Compound & Space group & Case & Method & Remark & Result \\
\hline
KSCN & Pbcm & holes & HSE06 with spin–orbit coupling & - & (PF/τ)_max (300 K) 12 ×10¹⁰ W/(m K² s); (PF/τ)_max (600 K) 24 ×10¹⁰ W/(m K² s); (PF/τ)_max (900 K) 32 ×10¹⁰ W/(m K² s) \\
beta′-MoO3 & P21/c & holes & r²SCAN with spin–orbit coupling & - & (PF/τ)_max (300 K) 19 ×10¹⁰ W/(m K² s); (PF/τ)_max (600 K) 35 ×10¹⁰ W/(m K² s); (PF/τ)_max (900 K) 46 ×10¹⁰ W/(m K² s) \\
tetragonal Al$_2$SiTe & I$\bar{4}$2d & positive charge carriers (holes) & r²SCAN with spin–orbit coupling & The undoped crystal's own electrons and holes change the coefficient by 10 μV/K or more up to 10¹⁸ per cm³ at 900 K, and the second set's often at heavier doping and lower temperature too. Those values hang on the gap, and on giving electrons and holes the same relaxation time. r2SCAN usually makes a gap too narrow. HSE06 gives these bands a gap of 1.45 eV & (PF/τ)_max (300 K) 12 ×10¹⁰ W/(m K² s); (PF/τ)_max (600 K) 39 ×10¹⁰ W/(m K² s); (PF/τ)_max (900 K) 69 ×10¹⁰ W/(m K² s) \\
triclinic Sm$_3$AuO$_6$ & P$\bar{1}$ & electrons as charge carriers & r²SCAN with spin–orbit coupling & - & (PF/τ)_max (300 K) 9.2 ×10¹⁰ W/(m K² s); (PF/τ)_max (600 K) 17 ×10¹⁰ W/(m K² s); (PF/τ)_max (900 K) 23 ×10¹⁰ W/(m K² s) \\
ZnGa2Te4 & P-42m & electrons & HSE06 with spin–orbit coupling & - & maximum power factor divided by relaxation time at room temperature with a Seebeck coefficient magnitude of at least 100 μV/K 6.5 ×10¹⁰ W/(m K² s) \\
monoclinic Li$_2$TaO$_3$ & C2/m & positive charge carriers (holes) & HSE06 with spin–orbit coupling & - & (PF/τ)_max (300 K) 7.7 ×10¹⁰ W/(m K² s); (PF/τ)_max (600 K) 21 ×10¹⁰ W/(m K² s); (PF/τ)_max (900 K) 32 ×10¹⁰ W/(m K² s) \\
tetragonal MgGa$_2$SnAs$_4$ & I$\bar{4}$2m & electrons as charge carriers & HSE06 with spin–orbit coupling & - & maximum power factor divided by relaxation time at room temperature with a Seebeck coefficient magnitude of at least 100 μV/K 1.1 ×10¹⁰ W/(m K² s); maximum power factor divided by relaxation time at 600 K with a Seebeck coefficient magnitude of at least 100 μV/K 8.4 ×10¹⁰ W/(m K² s) \\
Ca3Ga2Ge4O14 & C2 & electrons & r²SCAN with spin–orbit coupling & - & (PF/τ)_max (300 K) 2.6 ×10¹⁰ W/(m K² s); (PF/τ)_max (600 K) 7.1 ×10¹⁰ W/(m K² s); (PF/τ)_max (900 K) 13 ×10¹⁰ W/(m K² s) \\
Ca5SnTe6 & C2/m & electrons & r²SCAN with spin–orbit coupling & - & (PF/τ)_max (300 K) 11 ×10¹⁰ W/(m K² s); (PF/τ)_max (600 K) 28 ×10¹⁰ W/(m K² s); (PF/τ)_max (900 K) 46 ×10¹⁰ W/(m K² s) \\
trigonal BaCa$_2$Bi$_2$ & P$\bar{3}$m1 & positive charge carriers (holes) & HSE06 with spin–orbit coupling & - & maximum power factor divided by relaxation time at room temperature with a Seebeck coefficient magnitude of at least 100 μV/K 4.5 ×10¹⁰ W/(m K² s) \\
Ba4Bi3SbO12 & C2/m & electrons & HSE06 with spin–orbit coupling & - & (PF/τ)_max (300 K) 8.0 ×10¹⁰ W/(m K² s); (PF/τ)_max (600 K) 22 ×10¹⁰ W/(m K² s); (PF/τ)_max (900 K) 30 ×10¹⁰ W/(m K² s) \\
rhombohedral Y$_3$ScO$_6$ & R$\bar{3}$ & electrons as charge carriers & HSE06 with spin–orbit coupling & - & maximum power factor divided by relaxation time at room temperature with a Seebeck coefficient magnitude of at least 100 μV/K 3.1 ×10¹⁰ W/(m K² s); maximum power factor divided by relaxation time at 600 K with a Seebeck coefficient magnitude of at least 100 μV/K 8.6 ×10¹⁰ W/(m K² s) \\
orthorhombic Ag$_3$VSe$_2$S$_2$ & Cmm2 & positive charge carriers (holes) & r²SCAN with spin–orbit coupling & The undoped crystal's own electrons and holes change the coefficient by 10 μV/K or more up to 10¹⁸ per cm³ at 600 K and up to 10¹⁹ at 900 K, and the second set's often at heavier doping and lower temperature too. Those values hang on the gap, and on giving electrons and holes the same relaxation time. r2SCAN usually makes a gap too narrow. HSE06 gives these bands a gap of 1.57 eV & (PF/τ)_max (300 K) 15 ×10¹⁰ W/(m K² s); (PF/τ)_max (600 K) 40 ×10¹⁰ W/(m K² s); (PF/τ)_max (900 K) 59 ×10¹⁰ W/(m K² s) \\
monoclinic Ga$_3$AsS$_3$ & Cm & electrons as charge carriers & r²SCAN with spin–orbit coupling & - & maximum power factor divided by relaxation time at room temperature with a Seebeck coefficient magnitude of at least 100 μV/K 2.4 ×10¹⁰ W/(m K² s); maximum power factor divided by relaxation time at 600 K with a Seebeck coefficient magnitude of at least 100 μV/K 12 ×10¹⁰ W/(m K² s); maximum power factor divided by relaxation time at 900 K with a Seebeck coefficient magnitude of at least 100 μV/K 30 ×10¹⁰ W/(m K² s) \\
triclinic Sr$_2$As$_6$O$_{11}$ & P1 & electrons as charge carriers & HSE06 with spin–orbit coupling & - & (PF/τ)_max (300 K) 7.3 ×10¹⁰ W/(m K² s); (PF/τ)_max (600 K) 12 ×10¹⁰ W/(m K² s); (PF/τ)_max (900 K) 14 ×10¹⁰ W/(m K² s) \\
pyrochlore La$_2$Hf$_2$O$_7$ & Fd$\bar{3}$m & positive charge carriers (holes) & HSE06 with spin–orbit coupling & - & (PF/τ)_max (300 K) 13 ×10¹⁰ W/(m K² s); (PF/τ)_max (600 K) 24 ×10¹⁰ W/(m K² s); (PF/τ)_max (900 K) 27 ×10¹⁰ W/(m K² s) \\
monoclinic LaAlTe$_2$ & Pm & positive charge carriers (holes) & HSE06 with spin–orbit coupling & - & maximum power factor divided by relaxation time at room temperature with a Seebeck coefficient magnitude of at least 100 μV/K 2.8 ×10¹⁰ W/(m K² s); maximum power factor divided by relaxation time at 600 K with a Seebeck coefficient magnitude of at least 100 μV/K 12 ×10¹⁰ W/(m K² s); maximum power factor divided by relaxation time at 900 K with a Seebeck coefficient magnitude of at least 100 μV/K 33 ×10¹⁰ W/(m K² s) \\
LiMg2Ga & Fm-3m & electrons & HSE06 with spin–orbit coupling & - & (PF/τ)_max (300 K) 1.4 ×10¹⁰ W/(m K² s); (PF/τ)_max (600 K) 4.6 ×10¹⁰ W/(m K² s); (PF/τ)_max (900 K) 9.6 ×10¹⁰ W/(m K² s) \\
Ca4NF5 & Immm & electrons & HSE06 with spin–orbit coupling & - & (PF/τ)_max (300 K) 3.0 ×10¹⁰ W/(m K² s); (PF/τ)_max (600 K) 8.3 ×10¹⁰ W/(m K² s); (PF/τ)_max (900 K) 15 ×10¹⁰ W/(m K² s) \\
orthorhombic YAsSe & Pnma & positive charge carriers (holes) & r²SCAN with spin–orbit coupling & The undoped crystal's own electrons and holes change the coefficient by 10 μV/K or more up to 10¹⁹ per cm³ at 300 K, up to 10²⁰ at 600 K and up to 10²⁰ at 900 K, and the second set's often at heavier doping and lower temperature too. Those values, of which some even have their sign reversed, hang on the gap, and on giving electrons and holes the same relaxation time. r2SCAN usually makes a gap too narrow & maximum power factor divided by relaxation time at room temperature with a Seebeck coefficient magnitude of at least 100 μV/K 7.9 ×10¹⁰ W/(m K² s); maximum power factor divided by relaxation time at 600 K with a Seebeck coefficient magnitude of at least 100 μV/K 20 ×10¹⁰ W/(m K² s) \\
rhombohedral RbAsF$_6$ & R$\bar{3}$ & positive charge carriers (holes) & HSE06 with spin–orbit coupling & The holes are so heavy that they may hop rather than move in bands, which the calculation assumes & (PF/τ)_max (300 K) 6.3 ×10¹⁰ W/(m K² s); (PF/τ)_max (600 K) 6.6 ×10¹⁰ W/(m K² s); (PF/τ)_max (900 K) 5.9 ×10¹⁰ W/(m K² s) \\
trigonal Sr$_3$P$_6$O$_6$N$_8$ & P$\bar{3}$ & electrons as charge carriers & r²SCAN with spin–orbit coupling & - & (PF/τ)_max (300 K) 5.7 ×10¹⁰ W/(m K² s); (PF/τ)_max (600 K) 13 ×10¹⁰ W/(m K² s); (PF/τ)_max (900 K) 19 ×10¹⁰ W/(m K² s) \\
Sb2SeS2 & C2/m & holes & HSE06 with spin–orbit coupling & - & (PF/τ)_max (300 K) 7.5 ×10¹⁰ W/(m K² s); (PF/τ)_max (600 K) 20 ×10¹⁰ W/(m K² s); (PF/τ)_max (900 K) 33 ×10¹⁰ W/(m K² s) \\
rhombohedral Ca$_2$Pd$_3$O$_8$ & R$\bar{3}$m & electrons as charge carriers & r²SCAN with spin–orbit coupling & The undoped crystal's own electrons and holes change the coefficient by 10 μV/K or more up to 10¹⁸ per cm³ at 900 K, and the second set's often at heavier doping and lower temperature too. Those values hang on the gap, and on giving electrons and holes the same relaxation time. r2SCAN usually makes a gap too narrow. HSE06 gives these bands a gap of 2.78 eV & (PF/τ)_max (300 K) 24 ×10¹⁰ W/(m K² s); (PF/τ)_max (600 K) 34 ×10¹⁰ W/(m K² s); (PF/τ)_max (900 K) 37 ×10¹⁰ W/(m K² s) \\